r2SCAN meta-GGA predicts that Tl2Cr3O12 in Pbcn has a cell volume V (68 atoms) of 992.8 Å³.
DFT (PBEsol) predicts that Mg4S3Te in P3m1 has a cell volume V of 199.1 Å³ and a number of formula units Z of 1.